Q: What does PBE+D3(BJ) give for Ca2CdSnCl8 in P4mm?
A: The volume of the unit cell (Z = 1) is 327.5 Å³.

Task: estimate the optB88-vdW result for CaZnSn in P6_3/mmc, no. 194.
Answer: volume of the unit cell (6 atoms) 147.8 Å³